Computed values

With DFT-PBEsol, we obtain for Hf2PtAu [P21/m] a bulk modulus of 173 GPa. With DFT-r2SCAN, we obtain for Mn5Pt7 [Pmmm] a bulk modulus of 187 GPa.